First-principles data

crystal; space group; theory; result
orthorhombic TaPt3; Pmma; DFT (r2SCAN); "unit cell volume 249.6 Å³; number of atoms in the cell 16"
rhombohedral CrTiF6; R-3; DFT (PBEsol); "unit cell volume (hexagonal axes) 304.7 Å³; number of atoms in the cell 24"
orthorhombic Ag5Cu3; Amm2; PET-OMat-S (machine-learned potential); unit cell volume (Z = 2) 249.5 Å³
tetragonal Sc2Au2CuAg; I4/mmm; optB86b-vdW; unit cell volume (Z = 4) 419.0 Å³
GeSi6C; P3m1; DFT (r2SCAN); "unit cell volume (Z = 1) 143.8 Å³; volume per atom 17.98 Å³"
orthorhombic K2AgVS4; Fddd; PET-MAD-S 1.6+D3(BJ) (machine-learned potential); unit cell volume (Z = 8) 1602 Å³
trigonal ordered TiSe1.5Te0.5; P3m1; PBE+D3(BJ); "unit cell volume (6 atoms) 133.2 Å³; volume per atom 22.20 Å³"
orthorhombic W2MnCr3; Amm2; DFT (PBEsol); "unit cell volume 151.6 Å³; number of formula units Z 2"
trigonal ordered ZnS0.625Se0.375; P3m1; Stillinger-Weber (force field); unit cell volume (16 atoms) 335.4 Å³
Heusler Ni2TiIn; -; rVV10; unit cell volume (Z = 4) 233.0 Å³
tetragonal MnCoAl2; P4/mmm; DFT (r2SCAN); "unit cell volume 49.60 Å³; number of formula units Z 1"
LiTiSbO5; P-1; DFT (r2SCAN); unit cell volume (Z = 2) 190.2 Å³
cubic Ag3Sn; Pm-3m; DFT (LDA); "unit cell volume 70.01 Å³; number of formula units Z 1"
orthorhombic ordered InP0.75As0.25; Amm2; GFN1-xTB (tight binding); "unit cell volume 430.6 Å³; number of atoms in the cell 16; volume per atom 26.91 Å³"
orthorhombic HfZr5Si3; Amm2; DFT (PBEsol); unit cell volume (Z = 2) 344.2 Å³
KBa2ReO6; P21/c; DFT (r2SCAN); "unit cell volume (Z = 2) 326.2 Å³; volume per atom 16.31 Å³"